Compound; Symmetry; Theory; Result
C14H12O3; P-1; r²SCAN+rVV10; "nearest neighbours (H–O) 1.01 Å; nearest neighbours (C–H) 1.08 Å; nearest neighbours (C–O) 1.23 Å; nearest neighbours (C–C) 1.38 Å"
Tc2Cl8F; C2/m, no. 12; r²SCAN+rVV10; "nearest neighbours (Tc–F) 2.02 Å; nearest neighbours (Tc–Cl) 2.22 Å"
La6NiRhIn2; P-1, no. 2; DFT (r2SCAN); "nearest neighbours (La–Ni) 2.65 Å; nearest neighbours (La–Rh) 2.79 Å; nearest neighbours (La–In) 3.33 Å"
C5H5N2NaO4; P-1, no. 2; r²SCAN+rVV10; "nearest neighbours (O–H) 0.97 Å; nearest neighbours (C–H) 1.08 Å; nearest neighbours (C–N) 1.16 Å; nearest neighbours (O–N) 1.24 Å; nearest neighbours (C–O) 1.25 Å; nearest neighbours (Na–O) 2.37 Å"
NbVP; P-62m, no. 189; DFT (r2SCAN); "nearest neighbours (V–P) 2.35 Å; nearest neighbours (Nb–P) 2.60 Å"
Cu2V7S12; P-1, no. 2; DFT (r2SCAN); "nearest neighbours (V–S) 2.33 Å; nearest neighbours (Cu–S) 2.38 Å"
NaMn(SeO4)2; C2/m, no. 12; DFT (r2SCAN); "nearest neighbours (Se–O) 1.61 Å; nearest neighbours (Mn–O) 1.87 Å; nearest neighbours (Na–O) 2.37 Å"
Pt8GaAl2; Immm, no. 71; DFT (r2SCAN); "nearest neighbours (Pt–Ga) 2.56 Å; nearest neighbours (Pt–Al) 2.57 Å"
Ag5GaAl2; Immm; DFT (r2SCAN); "nearest neighbours (Ag–Al) 2.70 Å; nearest neighbours (Ga–Al) 2.87 Å"
Cu7Zn2Ga2; Imm2, no. 44; DFT (r2SCAN); "nearest neighbours (Cu–Ga) 2.44 Å; nearest neighbours (Cu–Zn) 2.45 Å; nearest neighbours (Cu–Cu) 2.51 Å"
CeIn2GaCl6; P2_1/c, no. 14; r²SCAN+U; "nearest neighbours (Ce–Cl) 2.76 Å; nearest neighbours (Ga–Cl) 2.99 Å; nearest neighbours (In–Cl) 3.02 Å"
C9H12Cl2NO4P; P-1, no. 2; r²SCAN+rVV10; "nearest neighbours (H–O) 1.00 Å; nearest neighbours (C–H) 1.08 Å; nearest neighbours (C–N) 1.31 Å; nearest neighbours (C–O) 1.33 Å; nearest neighbours (C–C) 1.37 Å; nearest neighbours (P–O) 1.48 Å"
Li2CdMoF8; C2/m; r²SCAN+U; "nearest neighbours (Mo–F) 1.92 Å; nearest neighbours (Li–F) 1.93 Å; nearest neighbours (Cd–F) 2.11 Å"
Mo4Cr; I4/m, no. 87; DFT (r2SCAN); "nearest neighbours (Mo–Mo) 2.67 Å; nearest neighbours (Mo–Cr) 2.69 Å"
TiCuSi; Pnma, no. 62; DFT (r2SCAN); "nearest neighbours (Cu–Si) 2.32 Å; nearest neighbours (Ti–Si) 2.62 Å"
Rh2Te2IBr; Cm, no. 8; r²SCAN+rVV10; "nearest neighbours (Rh–Te) 2.57 Å; nearest neighbours (Rh–Br) 2.68 Å; nearest neighbours (Rh–I) 2.75 Å"
Mg5PtAg4; P4/mmm, no. 123; DFT (r2SCAN); "nearest neighbours (Mg–Pt) 2.73 Å; nearest neighbours (Mg–Ag) 2.85 Å"
AgCdAsO4; Fdd2, no. 43; DFT (r2SCAN); "nearest neighbours (As–O) 1.69 Å; nearest neighbours (Cd–O) 2.24 Å; nearest neighbours (Ag–O) 2.33 Å"
TiMn2B4; Immm, no. 71; DFT (r2SCAN); "nearest neighbours (B–B) 1.77 Å; nearest neighbours (Mn–B) 2.18 Å; nearest neighbours (Ti–B) 2.33 Å"
double perovskite Sr2InSbO6; -; DFT (r2SCAN); "nearest neighbours (Sb–O) 1.99 Å; nearest neighbours (In–O) 2.15 Å; nearest neighbours (Sr–O) 2.52 Å"
HgCd2In2Br6; P2/m; r²SCAN+rVV10; "nearest neighbours (Cd–Br) 2.68 Å; nearest neighbours (Hg–In) 2.79 Å"
TlLuGeS3; P2_1/m, no. 11; r²SCAN+rVV10; "nearest neighbours (Ge–S) 2.34 Å; nearest neighbours (Lu–S) 2.64 Å; nearest neighbours (Tl–S) 3.10 Å"
CsCmS4; P4/nbm, no. 125; r²SCAN+rVV10; "nearest neighbours (S–S) 2.10 Å; nearest neighbours (Cm–S) 2.90 Å; nearest neighbours (Cs–S) 3.57 Å"
LiMgGa4; P-6m2, no. 187; DFT (r2SCAN); "nearest neighbours (Ga–Ga) 2.55 Å; nearest neighbours (Li–Ga) 2.77 Å; nearest neighbours (Mg–Ga) 2.81 Å"
Rb3NaPu2O9; P-3m1; r²SCAN+U; "nearest neighbours (Pu–O) 1.91 Å; nearest neighbours (Na–O) 2.43 Å; nearest neighbours (Rb–O) 3.01 Å"
SrCuAu4Al2; R-3m; DFT (r2SCAN); "nearest neighbours (Au–Al) 2.62 Å; nearest neighbours (Cu–Au) 2.64 Å; nearest neighbours (Sr–Au) 3.26 Å"
Sc2Pt2InGa3; Cm, no. 8; DFT (r2SCAN); "nearest neighbours (Pt–Ga) 2.56 Å; nearest neighbours (Pt–In) 2.70 Å; nearest neighbours (Sc–Pt) 2.78 Å"
Sr3LaPt8; R3m, no. 160; DFT (r2SCAN); "nearest neighbours (Pt–Pt) 2.75 Å; nearest neighbours (Sr–Pt) 3.21 Å; nearest neighbours (La–Pt) 3.22 Å"
AgSeCl5; C2/c, no. 15; r²SCAN+rVV10; "nearest neighbours (Se–Cl) 2.16 Å; nearest neighbours (Ag–Cl) 2.38 Å"
Cs3UI2Cl6; C2/m, no. 12; r²SCAN+U; "nearest neighbours (U–Cl) 2.52 Å; nearest neighbours (Cs–Cl) 3.58 Å; nearest neighbours (Cs–I) 3.72 Å"
MgZnS2; Pmc2_1, no. 26; DFT (r2SCAN); "nearest neighbours (Zn–S) 2.34 Å; nearest neighbours (Mg–S) 2.43 Å"
Lu3Mg2CrS8; R-3m; DFT (r2SCAN); "nearest neighbours (Mg–S) 2.41 Å; nearest neighbours (Cr–S) 2.50 Å; nearest neighbours (Lu–S) 2.63 Å"